Computed values

Within r²SCAN+U, Y2NiRhO6 (space group P21/c, #14) (temp. 300 K) is found to have a lattice thermal conductivity κL of 5.6 W/(m K), a lattice contribution to thermal conductivity in the isotopically pure limit of 5.6 W/(m K), a lattice thermal conductivity at a crystallite size of 100 nm of 3.8 W/(m K), a lattice thermal diffusivity (D_lat) of 1.9 mm²/s, a constant-volume heat capacity of 2.92 MJ/(m³ K) and an anharmonic phonon linewidth as a percentage of phonon frequency (weighted by heat capacity) of 1.9.
CoSnO3 (space group R3c) (at 600 K) was studied in r²SCAN+U, where its phonon thermal conductivity along the a axis equals 6.3 W/(m K), its κL along b equals 6.3 W/(m K) and its c-axis phonon thermal conductivity kph equals 6.8 W/(m K).
FeGeMoO6 (space group P42nm, #102) (temp. 300 K) was studied in r²SCAN+U, where its phonon thermal conductivity along the a axis equals 14 W/(m K), its κL along b equals 14 W/(m K) and its c-axis phonon thermal conductivity kph equals 14 W/(m K).
Within r²SCAN+rVV10, ZrGeTeSe3 (space group Cmc21, #36) (temp. 300 K) is found to have a phonon thermal conductivity along the a axis of 9.9 W/(m K), a κL along b of 1.1 W/(m K) and a c-axis phonon thermal conductivity kph of 3.3 W/(m K).
Within r²SCAN+rVV10, AgInSiSe4 (space group I-4, #82) (temp. 300 K) is found to have a lattice thermal conductivity κL of 1.5 W/(m K), a lattice contribution to thermal conductivity in the isotopically pure limit of 1.5 W/(m K), a lattice thermal conductivity at a crystallite size of 100 nm of 0.95 W/(m K), a lattice thermal diffusivity (D_lat) of 1.0 mm²/s, a constant-volume heat capacity of 1.44 MJ/(m³ K) and an anharmonic phonon linewidth as a percentage of phonon frequency (weighted by heat capacity) of 2.7.
Ag2InGaO4 (space group P-3m1, #164) (temp. 600 K) was studied in DFT (r2SCAN), where its phonon thermal conductivity along the a axis equals 5.1 W/(m K), its κL along b equals 5.1 W/(m K) and its c-axis phonon thermal conductivity kph equals 7.8 W/(m K).
BaCo3(P2O7)2 (space group P21/c, #14) (temp. 300 K) was studied in r²SCAN+U, where its lattice thermal conductivity κL equals 2.4 W/(m K), its lattice contribution to thermal conductivity in the isotopically pure limit equals 2.4 W/(m K), its lattice thermal conductivity at a crystallite size of 100 nm equals 1.9 W/(m K), its lattice thermal diffusivity (D_lat) equals 1.1 mm²/s, its constant-volume heat capacity equals 2.28 MJ/(m³ K) and its anharmonic phonon linewidth as a percentage of phonon frequency (weighted by heat capacity) equals 2.0.
Within DFT (r2SCAN), SrMo2O4(AsO4)2 (space group P21/c) (at 600 K) is found to have a lattice thermal conductivity κL of 1.1 W/(m K), a lattice contribution to thermal conductivity in the isotopically pure limit of 1.1 W/(m K), a lattice thermal conductivity at a crystallite size of 100 nm of 1.1 W/(m K), a lattice thermal diffusivity (D_lat) of 0.42 mm²/s, a constant-volume heat capacity of 2.66 MJ/(m³ K) and an anharmonic phonon linewidth as a percentage of phonon frequency (weighted by heat capacity) of 5.7.
Within DFT (r2SCAN), BaIn2O4 (space group Pnma) (at 300 K) is found to have a phonon thermal conductivity along the a axis of 5.2 W/(m K), a κL along b of 9.3 W/(m K) and a c-axis phonon thermal conductivity kph of 4.1 W/(m K).
BaCu2(AsO4)2 (space group P21/c, #14) (temp. 300 K) was studied in DFT (r2SCAN), where its phonon thermal conductivity along the a axis equals 1.7 W/(m K), its κL along b equals 0.96 W/(m K) and its c-axis phonon thermal conductivity kph equals 1.4 W/(m K).
Within DFT (r2SCAN), BaMgPF (space group P4/nmm) (at 600 K) is found to have a phonon thermal conductivity along the a axis of 3.4 W/(m K), a κL along b of 3.4 W/(m K) and a c-axis phonon thermal conductivity kph of 1.5 W/(m K).
In7GaO12 (space group C2/c) (at 600 K) was studied in DFT (r2SCAN), where its phonon thermal conductivity along the a axis equals 4.5 W/(m K), its κL along b equals 4.5 W/(m K) and its c-axis phonon thermal conductivity kph equals 4.6 W/(m K).
BaUO2(PO4)F (space group P21/c, #14) (temp. 300 K) was studied in DFT (r2SCAN), where its phonon thermal conductivity along the a axis equals 1.0 W/(m K), its κL along b equals 1.0 W/(m K) and its c-axis phonon thermal conductivity kph equals 0.62 W/(m K).
MgMnMo2N4 (space group P2/c, #13) (temp. 300 K) was studied in DFT (r2SCAN), where its phonon thermal conductivity along the a axis equals 10 W/(m K), its κL along b equals 36 W/(m K) and its c-axis phonon thermal conductivity kph equals 34 W/(m K).
Sb3O4Cl (space group P2/c, #13) (temp. 300 K) was studied in DFT (r2SCAN), where its phonon thermal conductivity along the a axis equals 0.89 W/(m K), its κL along b equals 0.88 W/(m K) and its c-axis phonon thermal conductivity kph equals 1.9 W/(m K).
DyNbO4 (space group C2/c) (at 300 K) was studied in DFT (r2SCAN), where its phonon thermal conductivity along the a axis equals 5.4 W/(m K), its κL along b equals 4.1 W/(m K) and its c-axis phonon thermal conductivity kph equals 5.4 W/(m K).
YAlSe3 (space group Cmc21, #36) (temp. 300 K) was studied in r²SCAN+rVV10, where its lattice thermal conductivity κL equals 3.9 W/(m K), its lattice contribution to thermal conductivity in the isotopically pure limit equals 3.9 W/(m K), its lattice thermal conductivity at a crystallite size of 100 nm equals 2.4 W/(m K), its lattice thermal diffusivity (D_lat) equals 2.8 mm²/s, its constant-volume heat capacity equals 1.41 MJ/(m³ K) and its anharmonic phonon linewidth as a percentage of phonon frequency (weighted by heat capacity) equals 1.5.
Within DFT (r2SCAN), beta-PtO2 (temp. 600 K) is found to have a phonon thermal conductivity along the a axis of 40 W/(m K), a κL along b of 38 W/(m K) and a c-axis phonon thermal conductivity kph of 82 W/(m K).
Within DFT (r2SCAN), Gd3MnAlS7 (space group P63, #173) (temp. 600 K) is found to have a phonon thermal conductivity along the a axis of 0.87 W/(m K), a κL along b of 0.87 W/(m K) and a c-axis phonon thermal conductivity kph of 1.2 W/(m K).
Within DFT (r2SCAN), Zn5TeSe4 (space group I-4m2, #119) (temp. 600 K) is found to have a phonon thermal conductivity along the a axis of 5.5 W/(m K), a κL along b of 5.5 W/(m K) and a c-axis phonon thermal conductivity kph of 4.0 W/(m K).
Within r²SCAN+rVV10, SnGeTe2 (space group Pm, #6) (temp. 300 K) is found to have a lattice thermal conductivity κL of 2.4 W/(m K), a lattice contribution to thermal conductivity in the isotopically pure limit of 2.5 W/(m K), a lattice thermal conductivity at a crystallite size of 100 nm of 2.1 W/(m K), a lattice thermal diffusivity (D_lat) of 1.8 mm²/s, a constant-volume heat capacity of 1.35 MJ/(m³ K) and an anharmonic phonon linewidth as a percentage of phonon frequency (weighted by heat capacity) of 2.4.
Within r²SCAN+rVV10, Cu2GaAlTe4 (space group I-42m, #121) (temp. 300 K) is found to have a phonon thermal conductivity along the a axis of 13 W/(m K), a κL along b of 13 W/(m K) and a c-axis phonon thermal conductivity kph of 11 W/(m K).
Cs3VO(CO3)(O2)2 (space group Cm, #8) (temp. 300 K) was studied in DFT (r2SCAN), where its lattice thermal conductivity κL equals 0.61 W/(m K), its lattice contribution to thermal conductivity in the isotopically pure limit equals 0.61 W/(m K), its lattice thermal diffusivity (D_lat) equals 0.38 mm²/s and its constant-volume heat capacity equals 1.61 MJ/(m³ K).
Ba2FeS3 (space group Pnma, #62) (temp. 600 K) was studied in r²SCAN+rVV10, where its lattice thermal conductivity κL equals 1.3 W/(m K), its lattice contribution to thermal conductivity in the isotopically pure limit equals 1.3 W/(m K), its lattice thermal conductivity at a crystallite size of 100 nm equals 1.1 W/(m K), its lattice thermal diffusivity (D_lat) equals 0.86 mm²/s, its constant-volume heat capacity equals 1.55 MJ/(m³ K) and its anharmonic phonon linewidth as a percentage of phonon frequency (weighted by heat capacity) equals 4.1.